DFT results

rhombohedral Ge3Na4O12Zr2 (space group No. 167) by r2SCAN -> unit cell volume (hexagonal axes, Z = 6) 1744 Å³
tetragonal AsIn2P (space group No. 115) by r²SCAN+D3(BJ) -> conventional cell volume 106.8 Å³, number of formula units Z 1